Calculated properties

- SnGe3O8 [C2/m, No. 12]: r²SCAN cell volume 239.1 Å³, number of atoms in the cell 24
- Bi3AgO6 [P2/m, No. 10]: HSE03 cell volume 153.9 Å³, number of atoms in the cell 10
- Pb2SSe [Imma, No. 74]: PET-MAD-S 1.6 (machine-learned potential) cell volume (32 atoms) 900.9 Å³
- Ca(SH)2 [P-3m1]: r2SCAN+rVV10 cell volume (Z = 1) 94.90 Å³